PBEsol+DMFT gives Sc4PtNi2Al (R-3m, No. 166) (-0.5% equibiaxial strain in (0001)) a Sommerfeld coefficient of 15.328 mJ/(mol K²).

PBEsol+DMFT predicts that the (10-11) surface of Fe2Sb3 (R-3c) (10.4 Å film) has a Sommerfeld coefficient of 46.415 mJ/(mol K²).